Simulation summary

Calculations on HgC10N2H8Br2 in Cmmm with r²SCAN+rVV10 (remark: has imaginary modes) yield a most imaginary phonon frequency of -83 cm-1, a highest phonon frequency of 3203 cm-1 and a highest longitudinal phonon frequency at gamma of 3203 cm-1.
With r²SCAN, we obtain for Ta10Ge6C in P-31m, no. 162 a permittivity at 633 nm (ε1) of 2.0 and a permittivity at 633 nm (ε2) of 25.
Calculations on Sn2BeMgP4 in I-4, no. 82 (at a temperature of 600 K) with r²SCAN yield a cubic forces at classical thermal displacements percent of harmonic of 24, a four phonon percent of heat carrying phonons scattering of 13 and a tunnelling percent of conductivity of 1.
Calculations on Fe3VTi2 in P4/mmm, no. 123 with r²SCAN with spin–orbit coupling yield an orbital moments (spins along c, V) of -0.025 μB and an orbital moments (spins along a, V) of -0.026 μB.
With r²SCAN, we obtain for Sr4MgRe2O12 in R-3m an energy above hull of 0.0 meV/atom, a cohesive energy of 5.72 eV/atom, a density of 6.58 g/cm³ and a formation energy with spin-orbit coupling of -2.653 eV/atom.
Calculations on MoGe in P213, no. 198 with HSE06 yield a density of states within about 0.2 eV of the Fermi level of 0.511 states/eV per atom.
Calculations on Al4TiO8 in C2/m with HSE06 yield an electronic permittivity of 3.34, a refractive index of 1.83, a birefringence of 0.143, a reflectance below the gap of 0.086 and an electronic polarisability of 13.8 Å³ per formula unit.
Calculations on a neutral tin-on-indium antisite defect (site 6 of 6) in SnIn6Ag2 in Cm, no. 8 (supercell of 27 atoms) with r²SCAN+SOC yield a density of states within about 0.4 eV of the Fermi level of 0.397 states/eV per atom.
Calculations on Na2BaMn(PO4)2 in P-3m1 with r²SCAN+U yield a largest atomic moment of 4.27 μB, a magnetisation of 0.00 T and a lead of parallel spins over the best other order of -2 meV per magnetic atom.
Calculations on Co2Rb2O3 in Pnma, no. 62 with r²SCAN+U (remark: has imaginary modes) yield a most imaginary phonon frequency of -151 cm-1, a highest phonon frequency of 763 cm-1 and a highest longitudinal phonon frequency at gamma of 763 cm-1.
With r²SCAN, we obtain for BaMgMnS3 in Cmcm a mean on site force constant (Ba) of 64 N/m, a mean on site force constant (Mg) of 61 N/m, a mean on site force constant (Mn) of 137 N/m and a mean on site force constant (S) of 99 N/m.
With r²SCAN, we obtain for Y4SrBaO8 in Pmc21, no. 26 a bulk over shear modulus of 1.88, a longitudinal sound speed of 6.16 km/s, a transverse sound speed of 3.44 km/s, a mean sound speed of 3.83 km/s, a Debye temperature of 461 K and a minimum lattice thermal conductivity of 1.2 W/(m K).
Calculations on RuScBiO6 in P-31c, no. 163 with r²SCAN yield a states at the Fermi level of 0.12 per eV per atom.
With r²SCAN+rVV10 with HSE06 band edges, we obtain for substitutional hafnium on the lanthanum site in alpha-La2S3 (Wyckoff position 4c at (0.26, 0.25, 0.96), growth conditions giving the defect its lowest formation energy) a formation energy with Fermi level in mid gap of -0.36 eV.
Calculations on CuYSrTe3 in P21/m, no. 11 with r²SCAN+rVV10 yield an energy of formation of -1.40 eV/atom.
Calculations on Sm2O2(CO3) in Cmcm with r²SCAN yield an energy of formation of -3.02 eV/atom.
With LDA, we obtain for the (11-20) facet of Ga2PSb in P3m1, no. 156 (slab thickness = 10.2 Å) (remark: doubtful: it includes the strain energy of another functional's geometry) a surface energy of 0.55 J/m2.
With r²SCAN, we obtain for MnHf in Fd-3m, no. 227 a bulk modulus of 99 GPa.
Calculations on Y4RuGa in C2/c with r²SCAN yield a nearest neighbours (Y–Ru) of 2.78 Å and a nearest neighbours (Y–Ga) of 3.05 Å.
Calculations on Ni8Ge2Si in Immm, no. 71 with r²SCAN yield a plasma frequency of 3.70 eV, a rms Fermi velocity of 3.84 ×10⁵ m/s, a resistivity times mean free path of 14.4 ×10⁻¹⁶ Ω m², a lowest plasma frequency of 2.98 eV, a highest plasma frequency of 4.28 eV and a resistivity times mean free path along best axis of 10.7 ×10⁻¹⁶ Ω m².
Calculations on the (01-12) facet of AlFe3Ge in R-3m, no. 166 (FeAl-terminated, with 2 Fe beneath) with r²SCAN yield a surface energy of 1.69 J/m2.
With r²SCAN with spin–orbit coupling, we obtain for electrons in Ga2Ag2TeS3 in C2, no. 5 a Seebeck coefficient at 900 K (doping 1e+18 per cm³) of -408 μV/K, a Seebeck coefficient at 900 K (doping 1e+19 per cm³) of -219 μV/K and a Seebeck coefficient at 900 K (doping 1e+20 per cm³) of -80 μV/K.
With optPBE-vdW, we obtain for Sn2HfGeO8 in Cmm2, no. 35 an energy of formation of -2.26 eV/atom.
Calculations on Cs2AsF8 in C2/m, no. 12 with r²SCAN shifted to the HSE06 gap yield a refractive index at long wavelengths of 1.40, an electronic permittivity of 1.95, a refractive index at 589 nm of 1.41, a birefringence at long wavelengths of 0.115, a birefringence at 589 nm of 0.136 and a Abbe number of 43.
Calculations on ilmenite BiAgO3 with r²SCAN with spin–orbit coupling (remark: The undoped crystal's own electrons and holes change the coefficient by 10 μV/K or more up to 10²¹ per cm³ at 300 K, up to 10²¹ at 600 K and up to 10²¹ at 900 K, and the second set's often at heavier doping and lower temperature too. Those values, of which some even have their sign reversed, hang on the overlap, and on giving electrons and holes the same relaxation time. r2SCAN can close a real gap. HSE06 gives these bands no gap) yield a undoped conductivity over relaxation time (a, 300 K) of 13 ×10¹⁸ per Ω m s, a undoped conductivity over relaxation time (a, 600 K) of 21 ×10¹⁸ per Ω m s, a undoped conductivity over relaxation time (a, 900 K) of 29 ×10¹⁸ per Ω m s, a undoped conductivity over relaxation time (c, 300 K) of 12 ×10¹⁸ per Ω m s, a undoped conductivity over relaxation time (c, 600 K) of 19 ×10¹⁸ per Ω m s and a undoped conductivity over relaxation time (c, 900 K) of 26 ×10¹⁸ per Ω m s.
Calculations on SiOF2 in Pbcm with r²SCAN+rVV10 yield a gap slope with pressure of 86.7 meV/GPa, a calculated gap slope with log volume of -1.22 eV, a calculated least direct gap slope with log volume of -1.22 eV and a hydrostatic bulk modulus of 14.1 GPa.
Calculations on InZn2Ta in P4/mmm, no. 123 with r²SCAN yield a states at Fermi level with spin-orbit coupling of 0.22 per eV per atom.
With r²SCAN, we obtain for AgRu3Sc4 in R-3m, no. 166 an interband ε2 (3 eV) of 11 and an interband ε2 (5 eV) of 12.
Calculations on Ir5TaSc2B2 in P4/mbm, no. 127 with r²SCAN yield a reflectance (450 nm) of 51 %, a reflectance (550 nm) of 52 %, a reflectance (633 nm) of 52 % and a reflectance (650 nm) of 51 %.
With HSE06, we obtain for CaYCdAg in F-43m a volume of 26.0 Å³/atom.
Calculations on electrons in AgLaBaS3 in Cmcm, no. 63 with HSE06 with spin–orbit coupling yield a Seebeck coefficient at 900 K (doping 1e+18 per cm³) of -603 μV/K, a Seebeck coefficient at 900 K (doping 1e+19 per cm³) of -406 μV/K, a Seebeck coefficient at 900 K (doping 1e+20 per cm³) of -215 μV/K and a Seebeck coefficient at 900 K (doping 1e+21 per cm³) of -70 μV/K.
With r²SCAN, we obtain for CuZrNS in R-3m a rms displacement along one axis at 0 K (Cu) of 0.052 Å, a rms displacement along one axis at 0 K (Zr) of 0.033 Å, a rms displacement along one axis at 0 K (N) of 0.051 Å and a rms displacement along one axis at 0 K (S) of 0.049 Å.